AgCdGaTe3 (#8); r²SCAN+rVV10; Cv (T = 50 K) 75.0 J/(mol K); Cv (T = 100 K) 118.2 J/(mol K); Cv (T = 200 K) 140.4 J/(mol K); Cv (T = 298 K) 145.2 J/(mol K); Cv (T = 600 K) 148.8 J/(mol K); Cv (T = 1000 K) 149.4 J/(mol K)
Ba2VO3F (Pmmn); r²SCAN+U; Cv (T = 50 K) 35.0 J/(mol K); Cv (T = 100 K) 81.2 J/(mol K); Cv (T = 200 K) 129.5 J/(mol K); Cv (T = 298 K) 149.8 J/(mol K); Cv (T = 600 K) 167.3 J/(mol K); Cv (T = 1000 K) 172.2 J/(mol K)